Computed values

| crystal | symmetry | case | functional | remark | result |
|---|---|---|---|---|---|
| tetragonal Cs4Mg3Cl10 | I4/mmm | - | r²SCAN+rVV10 shifted to the HSE06 gap | - | direct absorption onset at α = 1 μm⁻¹ 6.10 eV; calculated onset energy in excess of the band gap E_g 0.26 eV; direct absorption onset at α = 10 μm⁻¹ 7.20 eV; linear absorption coefficient (direct transitions, 589 nm) 0.00 per μm; theoretical maximum power conversion efficiency of a 0.5 μm thick solar cell from direct absorption 0.0 % |
| cubic Sc4C3 | I-43d | zirconium-for-scandium substitution (Zr_{Sc}) | r²SCAN with HSE06 band edges | further charges may be stable | charge-state transition level (0/+) referenced to the VBM 1.01 eV; charge-state transition level (0/+) under the CBM 0.00 eV |
| trigonal ordered Mg0.25Cd0.75S0.75Se0.25 | P3m1 | at a pressure of 1 GPa | r²SCAN+D4 | - | softest optical mode frequency at q = 0 (negative if unstable) 30.72 cm⁻¹; average ε_∞ 5.135; mean long-wavelength refractive index 2.266 |
| monoclinic La3Pt2Ge4 | C2/m | - | DFT (r2SCAN) | - | interband ε_2 at 3 eV 13; interband ε_2 at 5 eV 8.7 |
| MnPd5Au2 | I4/mmm | - | DFT (r2SCAN) | - | N(E_F) including spin-orbit coupling 0.59 per eV per atom |
| amorphous 39HfO2–35.2TiO2–14.5Al2O3–11.3Y2O3 (mol%) | - | - | r²SCAN+rVV10 | a learned potential made the glass | density ρ 5.868 g/cm^3; modulus of elasticity in tension 138.339 GPa; mean cationic coordination number ⟨CN⟩ 5.762; average nearest-neighbor bond length 2.049 angstrom; formation energy relative to the pure elements -3.529 eV atom⁻¹ |
| CaMgCdCl6 | P-31c | - | r²SCAN+rVV10 | - | distance between the nearest magnesium and chlorine atoms 2.50 angstrom; distance between the nearest cadmium and chlorine atoms 2.62 angstrom; distance between the nearest calcium and chlorine atoms 2.75 angstrom |
| cubic NbRhSb | F-43m | - | DFT (r2SCAN) | - | pressure coefficient of the highest zone-center phonon frequency 2.80 cm⁻¹ per GPa; mode Grüneisen parameter of the highest-frequency zone-center phonon 2.21; pressure coefficient of the highest-frequency Raman mode 2.80 cm⁻¹ per GPa; lowest Grüneisen coefficient of Brillouin-zone-centre vibrations with frequencies exceeding 50 cm⁻¹ 2.01; bulk modulus from hydrostatic compression 163 GPa; ω_max(Γ) without LO-TO splitting 207 cm⁻¹ |
| monoclinic CsNaPuO3 | P21/m | - | DFT (r2SCAN) | - | distance between the nearest plutonium and oxygen atoms 2.13 angstrom; distance between the nearest sodium and oxygen atoms 2.25 angstrom; distance between the nearest cesium and oxygen atoms 2.86 angstrom |
| tetragonal IrAu8 | I4/mmm | - | DFT (r2SCAN) | - | mean Bader atomic volume of iridium 17.1 Å3; mean Bader atomic volume of gold 17.1 Å3 |
| K2AgLaCl6 | P21/c | - | r²SCAN+rVV10 | - | average net Bader charge per K atom 0.87 e; average net Bader charge per Ag atom 0.64 e; average net Bader charge per La atom 2.09 e; average net Bader charge per Cl atom -0.74 e |
| Cd3BeS4 | P-43m | In on Cd's site | hybrid DFT (HSE06) | further charges may be stable | charge-state transition level (0/+) referenced to the VBM 2.72 eV; charge-state transition level (0/+) under the CBM 0.04 eV |